Computed values

[r2SCAN+rVV10] amorphous (Y2O3)0.87(Ta2O5)0.13 (remark: a learned potential made the glass): density = 5.637 g/cm3, E = 112.222 GPa, average number of nearest neighbors per cation = 6.215, average bond distance = 2.256 Å, energy of formation = -3.726 eV per atom
[r2SCAN+U+rVV10] Ni3(PO4)2·8H2O (C2/m): rigidity modulus = 34.0 GPa, E = 85.3 GPa, negative ratio of transverse to axial strain = 0.25, density = 2.99 g/cm3, bulk modulus B = 53.3 GPa, elastic anisotropy (universal index) = 0.77 [experiment: density 2.85 g/cm³ (arupite, calculated from X-ray cell)]